[r2SCAN+rVV10 with HSE06 band edges] ordered Cd₀.₇₅Zn₀.₂₅Te [I4̄2m, No. 121], Zn vacancy (V_Zn), defect formation energy minimized over growth conditions: formation energy with Fermi level at valence band top (charge -2) = 2.59 eV